At the r2SCAN level, rhombohedral Hf₃UC₄ (R3̄m) shows a ΔEf of -0.9 eV per atom.
At the PBEsol level, SrGaTaSe5 (C2/c) shows a min. optical phonon freq. at Γ (imag. as negative) of -94.47 cm⁻¹.
According to r2SCAN, La2Fe25P12 (Pbam) has a 5d-projected local density of states at the Fermi level per eV per lanthanum atom of 0.20, a 4f-projected local density of states at the Fermi level per eV per lanthanum atom of 0.077, a 3d-projected local density of states at the Fermi level per eV per iron atom of 0.59 and a 3p-projected local density of states at the Fermi level per eV per phosphorus atom of 0.12.
At the r2SCAN level, orthorhombic Zr₂ScP₃ (Pnma) shows a CIE 1976 lightness of 65, a CIE a* of -2, a b* (CIELAB color) of -4 and a C* value in CIELAB color space of 4.